Calculated properties

[r2SCAN] BaNiRuP2 (I-4m2): volume per atom = 19 Å3/atom
[r2SCAN] TiHfCP (P4/mmm): volume per atom = 14 Å3/atom
[r2SCAN] Ba2ZnN2 (I4/mmm) (remark: doubtful): direction-averaged hole mass mh (harmonic mean) = 0.719 m0
[r²SCAN+U] trigonal MnPdF6 (P312): formation energy from the elements = -2.1 eV per atom